Calculated properties

When KAg3S2 [P-3m1, no. 164] is calculated with r²SCAN, the unit cell volume (Z = 1) is 164.6 Å³ and the volume per atom is 27.43 Å³.
We ran PBE on ordered Ta0.75Nb0.25C [Cmmm, no. 65] and found that its unit cell volume (16 atoms) is 179.8 Å³.
When CuPbF6 [P-1, no. 2] is calculated with MACE-MPA-0 (machine-learned potential), the unit cell volume is 121.3 Å³ and the number of atoms in the cell is 8.
We ran r²SCAN+rVV10 on Ba2Sr2AsPH2 [P21, no. 4] and found that its unit cell volume (16 atoms) is 426.9 Å³ and its volume per atom is 26.68 Å³.
We ran BLYP on TaRu3 [Pm-3m, no. 221] and found that its unit cell volume is 61.75 Å³ and its number of formula units Z is 1.
When CsK2F3 [P-3m1, no. 164] is calculated with PBEsol, the unit cell volume (6 atoms) is 126.4 Å³.
When Sr3Cu2Fe2O5Se2 [I4/mmm] is calculated with r²SCAN, the unit cell volume is 422.0 Å³ and the number of formula units Z is 2.
We ran r²SCAN on Sc2HfSe4 [C2/m, no. 12] and found that its unit cell volume (14 atoms) is 321.9 Å³.
We ran PBE on Ac2CdTe4 [Fd-3m, no. 227] and found that its unit cell volume (56 atoms) is 2405 Å³.
When SrPtZn2 [R3m, no. 160] is calculated with r²SCAN, the unit cell volume (hexagonal axes, 12 atoms) is 269.8 Å³ and the volume per atom is 22.48 Å³.
When diamond-cubic Ge [Fd-3m, no. 227] is calculated with PBE, the unit cell volume (8 atoms) is 191.1 Å³.
When Ta5Nb6Re3Os4 [Cmmm, no. 65] is calculated with r²SCAN, the unit cell volume (36 atoms) is 591.1 Å³.
We ran r²SCAN on CaNi2Si2 [I4/mmm, no. 139] and found that its unit cell volume is 151.4 Å³, its number of formula units Z is 2 and its volume per atom is 15.14 Å³.
We ran PET-MAD-S 1.6 (machine-learned potential) on Zr3TiN2 [Amm2, no. 38] and found that its unit cell volume is 181.9 Å³ and its number of formula units Z is 2.
When Se2S [P1, no. 1] is calculated with r²SCAN+D3(BJ), the unit cell volume (Z = 2) is 177.0 Å³.
When Sr4N2HCl [R-3m, no. 166] is calculated with PET-OMAD-S (machine-learned potential), the unit cell volume (hexagonal axes) is 497.8 Å³ and the number of formula units Z is 3.